Computed values

Task: estimate the SOGGA result for rhombohedral SrTl2Se2O8 [R-3m].
Answer: cell volume V (hexagonal axes) 622.3 Å³ and number of atoms in the cell 39

Task: estimate the r²SCAN+rVV10 result for orthorhombic Sr3BSbN2 [P212121].
Answer: cell volume V (28 atoms) 660.0 Å³

Task: estimate the DFT (r2SCAN) result for monoclinic EuMg2Al2N4 [Cm].
Answer: cell volume V 220.3 Å³ and number of atoms in the cell 18

Task: estimate the DFT (r2SCAN) result for monoclinic HB3O5 [P21].
Answer: cell volume V (18 atoms) 122.4 Å³ and volume per atom 6.800 Å³

Q: What does r²SCAN+rVV10 give for Ba2RuIrSi2 [P-4m2]?
A: The cell volume V is 166.8 Å³ and the number of formula units Z is 1.

Q: What does DFT (r2SCAN) give for cubic ScTiRu2 [Fm-3m]?
A: The cell volume V (Z = 4) is 244.0 Å³ and the volume per atom is 15.25 Å³.

Task: estimate the r²SCAN+U result for monoclinic LaCrSbO6 [C2].
Answer: cell volume V 240.1 Å³ and number of formula units Z 2

Q: What does DFT (r2SCAN) give for monoclinic Cu2TaAl [C2/m]?
A: The cell volume V (80 atoms) is 1100 Å³.

Q: What does rev-vdW-DF2 give for triclinic Sn4Ge4Se7S5 [P1]?
A: The cell volume V is 530.8 Å³ and the number of formula units Z is 1.

Task: estimate the r²SCAN+rVV10 result for orthorhombic CdGe3Zn2O6 [Cmm2].
Answer: cell volume V 342.6 Å³, number of formula units Z 2 and volume per atom 14.28 Å³

Task: estimate the DFT (r2SCAN) result for Fe5NiAl4 [R3m].
Answer: cell volume V (hexagonal axes) 363.3 Å³ and number of formula units Z 3

Task: estimate the TPSS result for rhombohedral Al2GaAs3 [R3].
Answer: cell volume V (hexagonal axes, 36 atoms) 837.6 Å³ and volume per atom 23.27 Å³